Simulation summary

Formula  Symmetry  Theory  Result
RbCsTe  No. 216  DFT-HSE06  unit cell volume (12 atoms) 676.0 Å³
CuIr7  No. 225  OFR2  conventional cell volume (32 atoms) 445.0 Å³
Co6Pd5Ni  Immm  DFT-r2SCAN  volume of the unit cell 308.2 Å³; number of formula units Z 2
Ru4ZrMg  No. 216  MS0  unit cell volume 381.5 Å³; number of atoms in the cell 24
InPt2Mg  No. 123  DFT-PBEsol  volume of the unit cell (4 atoms) 65.13 Å³
Nb2CrMgO6  No. 146  DFT-r2SCAN  unit cell volume (hexagonal axes) 328.2 Å³; number of formula units Z 3
AlLa2P3  No. 15  DFT-r2SCAN  unit-cell volume (48 atoms) 1172 Å³; volume per atom 24.41 Å³
PZT 50/50  No. 123  DFT-PBE  unit cell volume 136.5 Å³; number of atoms in the cell 10
Cr2Sr3O5  No. 71  DFT-r2SCAN  cell volume 285.6 Å³; number of atoms in the cell 20
Au5Mn  No. 65  DFT-PBEsol  volume of the unit cell 198.8 Å³; number of formula units Z 2; volume per atom 16.57 Å³
Ir2CdS4  No. 227  DFT-r2SCAN  unit cell volume (Z = 8) 1071 Å³
bismuth oxytelluride  No. 139  DFT (LDA)  cell volume V (Z = 2) 194.5 Å³
ZrSrP2O8  No. 12  rMS-RPBEl  volume of the conventional unit cell (24 atoms) 355.5 Å³
α-cristobalite SiO2  P41212  MACE-MPA-0 (machine-learned potential)  volume of the conventional unit cell 186.1 Å³; number of formula units Z 4; volume per atom 15.51 Å³
Sc2AsP  P4/mmm  DFT (LDA)  unit-cell volume 73.95 Å³; number of formula units Z 1
NbSe2Br2  No. 12  r2SCAN+rVV10  conventional cell volume 514.8 Å³; number of atoms in the cell 20